With r2SCAN, we obtain for Rh [P4132, no. 213] a cell volume V (20 atoms) of 282.6 Å³ and a volume per atom of 14.13 Å³.
With LDA, we obtain for In2Te [Fmm2, no. 42] a unit cell volume of 354.8 Å³ and a number of atoms in the cell of 12.
With r2SCAN+rVV10, we obtain for LaCuTe2 [Pnma] a unit cell volume of 458.1 Å³ and a number of atoms in the cell of 16.
With PET-OMat-S (machine-learned potential), we obtain for Ni5Pd4Fe2Mn [Pmm2, no. 25] a unit cell volume of 153.5 Å³ and a number of atoms in the cell of 12.